Computed values

Cu2ZnAlS4 (space group I-42m) / r2SCAN / unit-cell volume 295.7 Å³ / number of formula units Z 2 / volume per atom 18.48 Å³
Pb2STe (space group P2/m, monoclinic) / r2SCAN / unit-cell volume 124.5 Å³ / number of formula units Z 1
Mg2SrBa3S4Br4 (space group Amm2, orthorhombic) / HSE06 / unit-cell volume 806.4 Å³ / number of formula units Z 2 / volume per atom 28.80 Å³
GaFeSrO4 (space group Pnma, orthorhombic) / PBE+U / unit-cell volume 324.8 Å³ / number of formula units Z 4
AlSr2S3 (space group P21, monoclinic) / r2SCAN / unit-cell volume (48 atoms) 1271 Å³ / volume per atom 26.47 Å³
Pd2NiTi2 (space group Cm, monoclinic) / r2SCAN (remark: doubtful: it relaxed to a cell whose proportions differ from the given one's by over 8%) / unit-cell volume 144.3 Å³ / number of formula units Z 2
LiInBr4 (space group P3m1) / LDA / unit-cell volume 143.0 Å³ / number of atoms in the cell 6
Zn3MgSe3Te (space group P3m1, trigonal) / PBEsol / unit-cell volume 197.7 Å³ / number of formula units Z 1 / volume per atom 24.71 Å³
Cu4KSe3 (space group P4/mmm, tetragonal) / MACE-MPA-0 (machine-learned potential) / unit-cell volume (Z = 1) 163.1 Å³
PtLaGe2 (space group Cmcm, orthorhombic) / r2SCAN / unit-cell volume (Z = 4) 339.0 Å³ / volume per atom 21.19 Å³
IrPdNi2O8 (space group Cmm2, orthorhombic) / r2SCAN / unit-cell volume 236.2 Å³ / number of formula units Z 2
AlTcSc2 (space group Fm-3m, cubic) / r²SCAN+rVV10 / unit-cell volume (16 atoms) 285.4 Å³
PdTiSi4 (space group R-3m, rhombohedral) / PBE / unit-cell volume (hexagonal axes) 290.9 Å³ / number of atoms in the cell 18
Pt2NiCuAl6 (space group P3m1) / EAM (force field) / unit-cell volume 158.4 Å³ / number of formula units Z 1
spinel Rh2CdO4 / r2SCAN / unit-cell volume (56 atoms) 685.0 Å³ / volume per atom 12.23 Å³
trigonal SbI3 / PBE+D3 / unit-cell volume (hexagonal axes, 24 atoms) 969.6 Å³ / volume per atom 40.40 Å³